Calculated properties

[r²SCAN] zinc-blende boron nitride, interstitial cobalt (Co(i)) diffusion, +1 charge state, unpaired electrons: 2: ΔE_m for 3D migration = 1.45 eV
[HSE06] fluorite-type calcium fluoride, interstitial nickel (Ni(i)) diffusion, +2 charge state, unpaired electrons: 2 (remark: r2SCAN's value in the smaller cell, where this and the later corrections are taken, differs from the larger cell's by 0.29 eV; this method missed its lab check): ΔE_m for three-dimensional migration = 2.02 eV
[r²SCAN] SiGe (space group F-43m), Co migration by the interstitial mechanism, ordered zinc-blende, charge 0, unpaired electrons: 1 (remark: The lowest form's or the saddle's largest moves, in the smaller cell and then in HSE06, add up to over 0.8 Å, so HSE06's value is less sure; In HSE06 the form with 3 unpaired electrons is 0.11 eV lower, and its own barrier is 0.89 eV): ΔE_m for 3D migration = 0.30 eV
[HSE06] MoS2, He migration by the interstitial mechanism, bulk 2H, charge 0 (remark: this method missed its lab check): migration energy within the (0 0 1) plane = 0.81 eV
[r²SCAN] bcc molybdenum, V(Mo)-mediated Sn(Mo) diffusion: ΔE_m for 3D migration = 1.83 eV, energy of the highest-lying transition state in which the impurity atom moves = 0.60 eV, diffusion activation energy = 4.20 eV, E_form(vacancy) = 3.07 eV, E_bind of the vacancy-impurity complex (attractive if > 0) = 0.70 eV
[RPA+ on r2SCAN's orbitals] diamond-cubic germanium, interstitial chlorine (Cl(i)) diffusion, +1 charge state (remark: not checked against measurements): ΔE_m for three-dimensional migration = 1.76 eV
[RPA+ on HSE06's orbitals] 3C-silicon carbide, V(C)-mediated N(C) diffusion, +1 charge state (remark: this method missed its lab check): ΔE_m for three-dimensional migration = 4.04 eV
[r2SCAN on a learned potential's paths] Ca4EuO(BO3)3 (europium calcium oxyborate) (space group Cm), calcium vacancy migration, ion charge: 2, path: the easiest: activation barrier for hopping = 0.75 eV
[r²SCAN] zinc-blende gallium antimonide, interstitial silver (Ag(i)) diffusion, +1 charge state: ΔE_m for 3D migration = 0.24 eV
[r²SCAN] zircon-type ZrSiO4, interstitial ruthenium (Ru(i)) diffusion, +1 charge state, unpaired electrons: 1 (remark: If the spin changes on the way, to 3 unpaired electrons, the barrier in r2SCAN could be as low as 1.00 eV; If the spin changes on the way, to 3 unpaired electrons, the barrier in HSE06 could be as low as 1.02 eV): migration energy barrier E_mig (for transport at least along [0 0 1]) = 1.38 eV, activation barrier for 3D migration (upper bound) = 3.21 eV
[RPA+ on HSE06's orbitals] YOF, F migration by the vacancy mechanism, rhombohedral, charge +1 (remark: not checked against measurements): 1NN hop barrier (d = 2.58 Å) = 0.13 eV
[r²SCAN] monoclinic hafnia, interstitial calcium (Ca(i)) diffusion, +2 charge state: migration barrier within the (-1 0 2) plane = 2.33 eV, activation barrier for 3D migration (upper bound) = 2.65 eV